compound; space group; system; functional; remark; result
Na6CoF8; Fm-3m; -; r2SCAN+U shifted to the HSE06 gap; -; "onset of direct absorption at 10 per μm 8.23 eV; direct absorption at 589 nm 0.00 per μm; efficiency of an ideal solar cell 0.5 μm thick by direct absorption 0.0 %"
Cd4BeS5; I-4; S vacancy, site 2c at 0 0.5 0.25, in the growth that favours it most; r2SCAN with HSE06 band edges; -; formation energy with Fermi level in mid gap 1.20 eV
Cr3Ga; Fm-3m; -; r2SCAN; -; magnetic moment 0.74 μB/atom
CsTmS2; R-3m; Tm vacancy; r2SCAN+rVV10 with HSE06 band edges; "further charges may be stable; 4f levels left out"; "transition level above valence band (+3/+1) 0.42 eV; transition level below conduction band (+3/+1) 2.58 eV; transition level above valence band (-2/-3) 1.56 eV; transition level below conduction band (-2/-3) 1.45 eV"
Ni9Ge; P4/mmm; -; r2SCAN; -; "shear modulus 85 GPa; Young's modulus 224 GPa"
Ag2AlBSe4; I-4; (101) surface; r2SCAN+rVV10; -; surface energy 0.44 J/m2
TaIr3In2; P4/mmm; -; r2SCAN; -; "interband ε2 (0.5 eV) 26; interband ε2 (0.75 eV) 20; interband ε2 (1 eV) 22; interband ε2 (1.25 eV) 27; interband ε2 (1.5 eV) 25; interband ε2 (2 eV) 16"
scheelite-type CaMoO4; I41/a; H in an interstitial position; r2SCAN with HSE06 band edges; -; "transition level above valence band (+1/0) 3.75 eV; transition level below conduction band (+1/0) 1.13 eV; transition level above valence band (0/-1) 4.66 eV; transition level below conduction band (0/-1) 0.22 eV"
BaSr(SO3)2; C2/c; -; HSE06; -; calculated band gap 5.94 eV
NiPtGa2; C2/m; -; r2SCAN; -; "states at the Fermi level per eV per atom of its element (Ni 3d) 0.54; states at the Fermi level per eV per atom of its element (Pt 5d) 0.31; states at the Fermi level per eV per atom of its element (Ga 4s) 0.047; states at the Fermi level per eV per atom of its element (Ga 4p) 0.28"
Tl2TiW3O12; C2; -; HSE06; -; calculated band gap 4.23 eV
Li2CdSiS4; Pmn21; antisite Cd on the Li sublattice; r2SCAN with HSE06 band edges; -; "unpaired electrons (charge +1) 0.00; unpaired electrons (charge 0) 1; unpaired electrons (charge -1) 0.00"
ZnTlAlSiAs4; I-4; -; HSE06; -; calculated band gap 1.43 eV
ZrTiZn4; Pmmm; -; r2SCAN; -; calculated band gap 0.00 eV
Nb8Ni3Ru; C2/m; (001) biaxial strain, ε = -2%; HSE06; -; "density of states within about 0.4 eV of the Fermi level 0.739 states/eV per atom; energy relative to the unstrained cell 11.17 meV/atom; mean in-plane stress, positive in tension -5.653 GPa"
orthorhombic ZnSiN2; Pna21; -; derived from first-order quasi-harmonic phonons in HSE06 (with r2SCAN's k-mesh correction); -; thermoelastic relaxation strength at 300 K by HSE06 3.65 parts per thousand
4H-SiC; -; Ga atom occupying a Si lattice site next to a P atom occupying a C lattice site; r2SCAN; -; binding energy (positive if they attract) (Ga_Si(-1) + P_C(+1) → Ga_Si–P_C(0)) 0.55 eV
C4H10O6Zn; C2/c; -; r2SCAN+rVV10 shifted to the HSE06 gap; -; "refractive index at long wavelengths 1.53; electronic permittivity 2.34; refractive index at 589 nm 1.54; birefringence at long wavelengths 0.103; birefringence at 589 nm 0.108; Abbe number 66"
MnGe; P213; (111) surface, ending in Mn over 3 Ge; r2SCAN; -; work function 4.14 eV
xenotime YPO4; I41/amd; -; PBEsol; -; "elastic constant C44 74.15 GPa; Poisson's ratio (Hill average) 0.310; longitudinal speed of sound in a polycrystal 7.353 km/s; transverse speed of sound in a polycrystal 3.860 km/s; elastic Debye temperature 563.6 K"
Cs2PdH6; Fm-3m; -; HSE06; -; "Poisson's ratio (Hill average) 0.306; longitudinal speed of sound in a polycrystal 2.401 km/s; transverse speed of sound in a polycrystal 1.269 km/s; elastic Debye temperature 154.2 K"
IrGe2; C2/m; -; r2SCAN; -; "interband ε2 (0.5 eV) 22; interband ε2 (0.75 eV) 13; interband ε2 (1 eV) 14; interband ε2 (1.25 eV) 15; interband ε2 (1.5 eV) 14; interband ε2 (2 eV) 16"
TlHfS2Cl; P21/m; uniaxial strain ∥ [010]: +3%; OFR2; -; "energy relative to the unstrained cell 5.777 meV/atom; uniaxial stress, positive in tension 2.411 GPa"
C16H24MnN6O10S4; P-1; -; r2SCAN+rVV10; -; volume 9.8 Å³/atom
V6Mo3MnCr2; Cmmm; uniaxial strain ∥ [010]: +1.2%; AM05; -; density of states within about 0.4 eV of the Fermi level 0.795 states/eV per atom
CaPdSn3; I4mm; -; r2SCAN; -; "interband ε2 (0.5 eV) 85; interband ε2 (0.75 eV) 53; interband ε2 (1 eV) 25; interband ε2 (1.25 eV) 19; interband ε2 (1.5 eV) 22; interband ε2 (2 eV) 26"
SrLaSn2; Pmc21; -; r2SCAN; -; volume 33.2 Å³/atom
CdGa2SnAs4; I-42m; -; HSE06+SOC; -; "undoped conductivity over relaxation time (300 K) 9.2e-06 ×10¹⁸ per Ω m s; undoped conductivity over relaxation time (600 K) 0.0085 ×10¹⁸ per Ω m s; undoped conductivity over relaxation time (900 K) 0.11 ×10¹⁸ per Ω m s"
Ti6AuIn; Pm-3; -; r2SCAN; -; "density 7.24 g/cm³; energy above competing phases 15 meV/atom; cohesive energy 4.52 eV/atom; states at Fermi level 0.93 per eV per atom"
ordered WSe0.5S1.5; Pm; neutral S vacancy, Wyckoff position 1b (0.33, 0.5, 0.24), in the S-rich limit; r2SCAN+rVV10; -; "unrelaxed formation energy 3.51 eV; change of net moment 0.0 μB"
MgIn2SnAs4; I-42m; n-type conduction; HSE06+SOC; -; highest power factor over relaxation time (with a coefficient of at least 100 microvolt per K, 900 K) 4.8 ×10¹⁰ W/(m K² s)
Al4PAs2Sb; Pmm2; -; r2SCAN; -; volume 23.7 Å³/atom